Simulation summary

HSE06+SOC run on GaAsSb (Sb content 31.25%)/Al0.4375Ga0.5625As0.8125Sb0.1875, pseudomorphic on In0.375Ga0.625As(001) finished: electron barrier from the first layer into the second = 0.325 eV, hole barrier from the first layer into the second = 0.320 eV, theoretical first layer's gap = 0.778 eV, theoretical second layer's gap = 1.422 eV
a dielectric-dependent hybrid+SOC run on La0.5Bi0.5Lu0.5Y0.5O3/BaZrO3, pseudomorphic on BaZrO3(001) (remark: this method failed a lab check: barrier for electrons) finished: electron barrier from the first layer into the second = 0.207 eV
HSE06+SOC run on InAlP (In content 68.75%)/In0.3125Ga0.6875As0.8125P0.1875, pseudomorphic on InP(001) finished: electron barrier from the first layer into the second = -0.604 eV, hole barrier from the first layer into the second = -0.513 eV, theoretical first layer's gap = 1.835 eV, theoretical second layer's gap = 0.717 eV
HSE06+SOC run on In0.625Ga0.375P/In0.4375Al0.5625P on GaAs(001) finished: electron barrier from the first layer into the second = 0.0696 eV, hole barrier from the first layer into the second = 0.362 eV, theoretical first layer's gap = 1.75 eV, theoretical second layer's gap = 2.18 eV